Crystal & Space group & System & Theory & Energy relative to the unstrained cell [meV/atom] & Mean in-plane stress, positive in tension [GPa] \\
\hline
Ge$_{3}$C & P$\bar{4}$m2 & -2.4% biaxial strain in the (110) plane & MACE-MPA-0 (machine-learned potential) & 8.896 & -3.618 \\